Computed values

According to PET-OMat-S (machine-learned potential), Sr3Ca5As4 (C2) has a volume of the conventional unit cell of 718.6 Å³, a number of formula units Z of 2 and a volume per atom of 29.94 Å³.

At the PBE level, CaAg (No. 63) shows a volume of the conventional unit cell (8 atoms) of 219.1 Å³.

At the r2SCAN level, Pt2AlSbO8 (No. 44) shows a volume of the conventional unit cell of 253.2 Å³ and a number of atoms in the cell of 24.

According to PET-MAD-S 1.6 (machine-learned potential), Cd2SnS4 (No. 121) has a volume of the conventional unit cell (14 atoms) of 375.0 Å³ and a volume per atom of 26.79 Å³.

At the MACE-MPA-0 (machine-learned potential) level, CaCu5-type YCu5 shows a volume of the conventional unit cell of 90.98 Å³, a number of atoms in the cell of 6 and a volume per atom of 15.16 Å³.

At the HSE06+D3(BJ) level, ZrTe2Se (No. 11) shows a volume of the conventional unit cell (8 atoms) of 198.9 Å³ and a volume per atom of 24.86 Å³.

At the PET-OMAD-S (machine-learned potential) level, TaAu5 (No. 38) shows a volume of the conventional unit cell of 203.2 Å³ and a number of atoms in the cell of 12.

According to r2SCAN, shandite-type Ni3Sn2S2 (No. 166) has a volume of the conventional unit cell (hexagonal axes, 21 atoms) of 342.0 Å³.

According to r2SCAN, ZrTi3Rh2 (No. 99) has a volume of the conventional unit cell of 97.38 Å³ and a number of atoms in the cell of 6.

At the PBE level, HfZr3Nb2C3N3 (Pm) shows a volume of the conventional unit cell (12 atoms) of 144.6 Å³.

According to PBEsol, GeO2 (germania) (No. 182) has a volume of the conventional unit cell of 211.1 Å³ and a number of atoms in the cell of 12.

According to r2SCAN, W2Se3S (No. 64) has a volume of the conventional unit cell (48 atoms) of 1014 Å³.

At the r2SCAN level, Sr4PSbCl2 (No. 10) shows a volume of the conventional unit cell of 260.6 Å³, a number of formula units Z of 1 and a volume per atom of 32.57 Å³.

According to PBE, cubic PbTiO3 (Pm-3m) has a volume of the conventional unit cell (Z = 1) of 62.28 Å³.

At the SevenNet-0 (machine-learned potential) level, TaWMoP3 (R3) shows a volume of the conventional unit cell (hexagonal axes) of 269.3 Å³ and a number of atoms in the cell of 18.

At the LDA level, Mg2Zn3S4Te (No. 160) shows a volume of the conventional unit cell (hexagonal axes) of 658.3 Å³ and a number of formula units Z of 3.

According to BLYP, wurtzite InSb (P63mc) has a volume of the conventional unit cell of 156.7 Å³ and a number of formula units Z of 2.

At the r2SCAN level, Nb2SiO5 (No. 2) shows a volume of the conventional unit cell (32 atoms) of 378.6 Å³ and a volume per atom of 11.83 Å³.

According to r²SCAN+rVV10, K2Mo6Se3S3 (No. 147) has a volume of the conventional unit cell of 605.9 Å³ and a number of formula units Z of 2.

At the PBEsol level, Hf4CN2 (No. 139) shows a volume of the conventional unit cell (Z = 2) of 186.3 Å³.

According to HSE06+D3, LiInSe (No. 62) has a volume of the conventional unit cell (12 atoms) of 254.9 Å³ and a volume per atom of 21.24 Å³.

According to PBEsol, NiCuAl2 (No. 160) has a volume of the conventional unit cell (hexagonal axes) of 156.7 Å³ and a number of atoms in the cell of 12.

At the PBEsol level, ZnHgBa4Cu2O8 (No. 139) shows a volume of the conventional unit cell of 557.4 Å³ and a number of atoms in the cell of 32.

According to HSE06, SrYF5 (No. 71) has a volume of the conventional unit cell (14 atoms) of 278.6 Å³ and a volume per atom of 19.90 Å³.

According to PBE, Y2ScInN4 (No. 8) has a volume of the conventional unit cell of 217.1 Å³, a number of atoms in the cell of 16 and a volume per atom of 13.57 Å³.

According to PET-OMat-S (machine-learned potential), CsK2Cu3As2 (No. 166) has a volume of the conventional unit cell (hexagonal axes) of 641.9 Å³ and a number of atoms in the cell of 24.

At the PBEsol level, W4Ni3 (No. 8) shows a volume of the conventional unit cell (Z = 2) of 190.4 Å³.

At the r2SCAN level, Cu9Be4AuSi4B2S20 (I-4) shows a volume of the conventional unit cell of 1300 Å³ and a number of atoms in the cell of 80.

According to LDA, TiSe2 (titanium diselenide) (No. 137) has a volume of the conventional unit cell of 120.9 Å³, a number of atoms in the cell of 6 and a volume per atom of 20.15 Å³.

According to r2SCAN, Al (aluminum) (No. 225) has a volume of the conventional unit cell of 63.48 Å³, a number of atoms in the cell of 4 and a volume per atom of 15.87 Å³.

At the PBE level, Lu6Fe2In (No. 71) shows a volume of the conventional unit cell (Z = 4) of 855.4 Å³.

According to r2SCAN, TiTa3C4 (Pm-3m) has a volume of the conventional unit cell (8 atoms) of 87.12 Å³.